[PET-MAD-S 1.6 (machine-learned potential)] Zr2PtCuAl4 in Amm2: volume of the unit cell = 266.7 Å³, number of formula units Z = 2